Calculations on (P4S4)(NH3)2 [P1] with r²SCAN+D4 yield a magnetic moment of 0.00 μB/formula unit. Calculations on cubic TiTe [Fm-3m] with GGA-PBE (remark: not the ground state) yield a net moment per formula unit of 1.32 μB. With r²SCAN, we obtain for perovskite KMgF3 a net magnetic moment of 0.00 μB per formula unit. With r²SCAN, we obtain for NaSnP [P63mc] a net moment of 0.00 μB/formula unit.